DFT-r2SCAN run on LiBaBiS3 [Pnma] finished: field gradient Vzz (Li) = 0.026 ×10²¹ V/m², field gradient's asymmetry (Li) = 0.57, quadrupole coupling size (Li) = 0.025 MHz, highest NQR line (Li) = 0.013 MHz, field gradient Vzz (Ba) = 1.35 ×10²¹ V/m², field gradient's asymmetry (Ba) = 0.00
DFT-r2SCAN run on La4Cu3Zn [Pmm2] finished: field gradient Vzz (Zn) = -4.63 ×10²¹ V/m², field gradient's asymmetry (Zn) = 0.32, quadrupole coupling size (Zn) = 13.7 MHz, highest NQR line (Zn) = 4.02 MHz
DFT-r2SCAN run on BaAu2Ga6 [P4/mmm] finished: field gradient Vzz (Ba) = 3.15 ×10²¹ V/m², field gradient's asymmetry (Ba) = 0.00, quadrupole coupling size (Ba) = 17.9 MHz, highest NQR line (Ba) = 8.97 MHz
DFT-r2SCAN run on CaMg2ZnF8 [Cmmm] finished: field gradient Vzz (Ca) = 2.26 ×10²¹ V/m², field gradient's asymmetry (Ca) = 0.27, quadrupole coupling size (Ca) = 2.23 MHz, highest NQR line (Ca) = 0.475 MHz, field gradient Vzz (Mg) = 1.17 ×10²¹ V/m², field gradient's asymmetry (Mg) = 0.36
DFT-r2SCAN run on La5Ir2Ag2 [Cmce] finished: field gradient Vzz (Ag) = 3.79 ×10²¹ V/m²
r2SCAN+rVV10 run on C14H13N5O5S [P-1] finished: field gradient Vzz (S) = 5.64 ×10²¹ V/m², field gradient's asymmetry (S) = 0.06, quadrupole coupling size (S) = 9.47 MHz, highest NQR line (S) = 4.74 MHz
DFT-r2SCAN run on Ba3MgPt2O9 [P6_3/mmc] finished: field gradient Vzz (Mg) = 0.29 ×10²¹ V/m², field gradient's asymmetry (Mg) = 0.00, quadrupole coupling size (Mg) = 1.38 MHz, highest NQR line (Mg) = 0.414 MHz
DFT-r2SCAN run on Mg2InGa9 [P4/mmm] finished: field gradient Vzz (In) = 3.32 ×10²¹ V/m², field gradient's asymmetry (In) = 0.00, quadrupole coupling size (In) = 62.0 MHz, highest NQR line (In) = 10.3 MHz
DFT-r2SCAN run on Th7Co3 [P6_3mc] finished: field gradient Vzz (Co) = 4.39 ×10²¹ V/m², field gradient's asymmetry (Co) = 0.91, quadrupole coupling size (Co) = 44.6 MHz, highest NQR line (Co) = 8.70 MHz
DFT-r2SCAN run on Lu2CTe [P63/mmc] finished: field gradient Vzz (Lu) = 5.14 ×10²¹ V/m², field gradient's asymmetry (Lu) = 0.00, quadrupole coupling size (Lu) = 434 MHz, highest NQR line (Lu) = 92.9 MHz, field gradient Vzz (C) = 0.21 ×10²¹ V/m², field gradient's asymmetry (C) = 0.00
r2SCAN+rVV10 run on SrLa2SnO [P4/mmm] finished: field gradient Vzz (Sr) = -4.21 ×10²¹ V/m², field gradient's asymmetry (Sr) = 0.00, quadrupole coupling size (Sr) = 31.0 MHz, highest NQR line (Sr) = 5.17 MHz, field gradient Vzz (La) = -13.5 ×10²¹ V/m², field gradient's asymmetry (La) = 0.31
DFT-r2SCAN run on SrPtSeO6 [P312] finished: field gradient Vzz (Sr) = -8.40 ×10²¹ V/m², field gradient's asymmetry (Sr) = 0.00, quadrupole coupling size (Sr) = 62.0 MHz, highest NQR line (Sr) = 10.3 MHz, field gradient Vzz (Se) = 4.19 ×10²¹ V/m², field gradient's asymmetry (Se) = 0.00
DFT-r2SCAN run on Mg5Zn2In [I4/mcm] finished: field gradient Vzz (Zn) = -2.40 ×10²¹ V/m², field gradient's asymmetry (Zn) = 0.46, quadrupole coupling size (Zn) = 7.09 MHz, highest NQR line (Zn) = 2.05 MHz, field gradient Vzz (In) = 7.75 ×10²¹ V/m², field gradient's asymmetry (In) = 0.00
r2SCAN+U run on BaSr7Mo8O24 [P2] finished: field gradient Vzz (Ba) = -0.88 ×10²¹ V/m², field gradient's asymmetry (Ba) = 0.10, quadrupole coupling size (Ba) = 5.01 MHz, highest NQR line (Ba) = 2.51 MHz
r2SCAN+rVV10 run on BaZn [R-3m] finished: field gradient Vzz (Zn) = 6.83 ×10²¹ V/m², field gradient's asymmetry (Zn) = 0.00, quadrupole coupling size (Zn) = 20.2 MHz, highest NQR line (Zn) = 6.05 MHz
DFT-r2SCAN run on NbMn2Pd8 [C2/m] finished: field gradient Vzz (Nb) = 1.13 ×10²¹ V/m², field gradient's asymmetry (Nb) = 0.68, quadrupole coupling size (Nb) = 8.74 MHz, highest NQR line (Nb) = 1.40 MHz, field gradient Vzz (Mn) = -1.39 ×10²¹ V/m², field gradient's asymmetry (Mn) = 0.88
r2SCAN+rVV10 run on C8H14N4O [P-1] finished: field gradient Vzz (O) = -12.7 ×10²¹ V/m², field gradient's asymmetry (O) = 0.59, quadrupole coupling size (O) = 7.88 MHz, highest NQR line (O) = 2.23 MHz
DFT-r2SCAN run on Ta4GeC2S [P-6m2] finished: field gradient Vzz (S) = 3.81 ×10²¹ V/m², field gradient's asymmetry (S) = 0.00, quadrupole coupling size (S) = 6.40 MHz, highest NQR line (S) = 3.20 MHz
DFT-r2SCAN run on Fe5NiPt2 [Pbam] finished: field gradient Vzz (Ni) = -1.69 ×10²¹ V/m², quadrupole coupling size (Ni) = 6.64 MHz, highest NQR line (Ni) = 3.32 MHz
DFT-r2SCAN run on YCoP [P6_3/mmc] finished: field gradient Vzz (P) = 2.82 ×10²¹ V/m², field gradient's asymmetry (P) = 0.00
r2SCAN+rVV10 run on C16H13NO4S [P-1] finished: field gradient Vzz (N) = -9.23 ×10²¹ V/m², field gradient's asymmetry (N) = 0.38, quadrupole coupling size (N) = 4.56 MHz, highest NQR line (N) = 3.85 MHz, field gradient Vzz (S) = 5.04 ×10²¹ V/m², field gradient's asymmetry (S) = 0.39
DFT-r2SCAN run on Ti4Cu2N [Fd-3m] finished: field gradient Vzz (Cu) = -0.47 ×10²¹ V/m², field gradient's asymmetry (Cu) = 0.00, quadrupole coupling size (Cu) = 2.51 MHz, highest NQR line (Cu) = 1.25 MHz, field gradient Vzz (N) = 0.30 ×10²¹ V/m², field gradient's asymmetry (N) = 0.00
r2SCAN+U run on Hg2NiPoO6 [R-3] finished: field gradient Vzz (Ni) = -0.72 ×10²¹ V/m², field gradient's asymmetry (Ni) = 0.20, quadrupole coupling size (Ni) = 2.82 MHz, highest NQR line (Ni) = 1.42 MHz, field gradient Vzz (Po) = -0.96 ×10²¹ V/m², field gradient's asymmetry (Po) = 0.25
DFT-r2SCAN run on Ag3Ga2Al2 [C2/m] finished: field gradient Vzz (Ga) = 5.31 ×10²¹ V/m², field gradient's asymmetry (Ga) = 0.85, quadrupole coupling size (Ga) = 22.0 MHz, highest NQR line (Ga) = 12.2 MHz, field gradient Vzz (Al) = 1.88 ×10²¹ V/m², field gradient's asymmetry (Al) = 0.41